Computed values

r²SCAN+rVV10 gives BiLa5Te4 in I4/mmm a conventional cell volume of 685.0 Å³ and a number of atoms in the cell of 20.